Computed values

Ru3W (space group #139), (100) surface, 5.7 Å film / r²SCAN+SOC / electronic DOS in a window of about ±0.2 eV centered on the Fermi energy 1.141 states/eV per atom
ZrU3Sb5 (space group #193) / r²SCAN+rVV10 / mean net atomic charge of U from Bader analysis 1.39 e / mean net atomic charge of Zr from Bader analysis 1.25 e / mean net atomic charge of Sb from Bader analysis -1.09 e
MnCoCsCl6 (space group #5) / r²SCAN+U+rVV10 / energy offset ΔE to the next same-spin valence band 0.27 eV
NaCl-type BaTe, (210) surface, half a layer of BaTe termination above BaTe, from the bulk band edges / r²SCAN+rVV10 / E_vac − E_VBM 4.59 eV [measured: BaTe (cubic, Fm-3m): surface ionisation energy 4.8 eV (298 K, photoelectric threshold)]
Hf2VCr3 (space group R-3m) / r²SCAN / unsigned on-site spin magnetic moment (V, w/ SOC) 0.68 μB
a-Al25.8Si13.9O48.3N12.1 / r²SCAN+rVV10 (remark: a learned potential made the glass) / amorphous limit of thermal conductivity (Cahill–Pohl) at 300 K 1.4 W m⁻¹ K⁻¹ / Cahill-Pohl minimum thermal conductivity at high temperature 1.9 W m⁻¹ K⁻¹ / longitudinal sound velocity vl 7.82 km s⁻¹ / shear wave speed 4.44 km s⁻¹
C6H15NO2 (space group P-1) / r²SCAN+rVV10 / elastic constant C45 -1.7 GPa / elastic constant C46 0.7 GPa / elastic constant C56 3.3 GPa
AlGaAs2(100) [zincblende (110)]/CdSiAs2(110) junction / r²SCAN+rVV10 with dielectric-dependent hybrid r²SCAN band edges (remark: not checked against measurements) / valence-band offset (AlGaAs2 minus CdSiAs2) -0.10 eV / conduction-band offset (AlGaAs2 minus CdSiAs2) 0.21 eV